[DFT (r2SCAN)] HfTiMnIr [F-43m]: nearest neighbours (Hf–Ir) = 2.71 Å, nearest neighbours (Hf–Mn) = 2.71 Å, nearest neighbours (Ti–Mn) = 2.71 Å
[r2SCAN+rVV10] Ca3Cu2Ge2P4 [P-3m1]: nearest neighbours (Cu–P) = 2.26 Å, nearest neighbours (Ge–P) = 2.55 Å, nearest neighbours (Ca–P) = 2.92 Å
[DFT (r2SCAN)] CoNi5Pd12 [Cmmm]: nearest neighbours (Ni–Pd) = 2.57 Å, nearest neighbours (Co–Pd) = 2.59 Å
[DFT (r2SCAN)] Ta5W3 [P4/mmm]: nearest neighbours (Ta–W) = 2.77 Å
[r2SCAN+rVV10] Tl3Bi2SbTe6 [C2/m]: nearest neighbours (Sb–Te) = 3.09 Å, nearest neighbours (Bi–Te) = 3.15 Å, nearest neighbours (Tl–Te) = 3.36 Å
[r2SCAN+U] FrMn2P6O18 [C2/m]: nearest neighbours (P–O) = 1.49 Å, nearest neighbours (Mn–O) = 2.02 Å, nearest neighbours (Fr–O) = 3.39 Å
[r2SCAN+U+rVV10] Cu2FeCl6 [Ima2]: nearest neighbours (Cu–Cl) = 2.17 Å, nearest neighbours (Fe–Cl) = 2.22 Å
[DFT (r2SCAN)] Na4CuMo3O12 [P-1]: nearest neighbours (Mo–O) = 1.75 Å, nearest neighbours (Cu–O) = 1.92 Å, nearest neighbours (Na–O) = 2.30 Å
[DFT (r2SCAN)] CaFe2O4-type NaRu2O4: nearest neighbours (Ru–O) = 1.97 Å, nearest neighbours (Na–O) = 2.37 Å
[r2SCAN+rVV10] Na2TbAcSe4 [P2/m]: nearest neighbours (Tb–Se) = 2.90 Å, nearest neighbours (Na–Se) = 2.99 Å, nearest neighbours (Ac–Se) = 3.06 Å
[r2SCAN+rVV10] C6H4Cl2CoN2 [Pnma]: nearest neighbours (C–H) = 1.08 Å, nearest neighbours (C–N) = 1.16 Å, nearest neighbours (C–C) = 1.38 Å, nearest neighbours (Co–N) = 2.08 Å, nearest neighbours (Co–Cl) = 2.39 Å
[DFT (r2SCAN)] PrCu4Al8 [I4/mmm]: nearest neighbours (Cu–Al) = 2.56 Å, nearest neighbours (Al–Al) = 2.65 Å, nearest neighbours (Pr–Al) = 3.08 Å
[DFT (r2SCAN)] Ni9CuAl2 [P4/mmm]: nearest neighbours (Ni–Cu) = 2.48 Å, nearest neighbours (Ni–Ni) = 2.48 Å, nearest neighbours (Ni–Al) = 2.49 Å
[DFT (r2SCAN)] Sr2AgNpO6 [C2/m]: nearest neighbours (Np–O) = 1.97 Å, nearest neighbours (Ag–O) = 2.14 Å, nearest neighbours (Sr–O) = 2.47 Å
[DFT (r2SCAN)] ZrMnSi [Pnma]: nearest neighbours (Mn–Si) = 2.47 Å, nearest neighbours (Zr–Si) = 2.76 Å
[DFT (r2SCAN)] Fr2HgF5 [P4/mmm]: nearest neighbours (Hg–F) = 2.09 Å, nearest neighbours (Fr–F) = 3.25 Å